First-principles data

Crystal	Symmetry	Method	Result
PtCsTe	Pnma	r2SCAN meta-GGA	cell volume V (Z = 4) 434.5 Å³
Si5C2Sn3	Cm	r2SCAN meta-GGA	unit cell volume (20 atoms) 375.8 Å³
ordered Na0.5Li0.5C	Imm2	PBE+D3(BJ)	cell volume V (8 atoms) 118.7 Å³
Au3Ag5Si2	Pmma	r2SCAN meta-GGA	unit cell volume (80 atoms) 1438 Å³
NiSi	Fm-3m	DFT-LDA	unit cell volume 99.44 Å³; number of atoms in the cell 8
CaAg2SnS4	P-42m	r2SCAN meta-GGA	conventional cell volume 206.1 Å³; number of atoms in the cell 8; volume per atom 25.76 Å³
Sn5Zn2P8	P-42m	r2SCAN meta-GGA	conventional cell volume 358.6 Å³; number of atoms in the cell 15
AlGaInSb3	Cm	DFT (PBEsol)	unit cell volume 736.1 Å³; number of formula units Z 4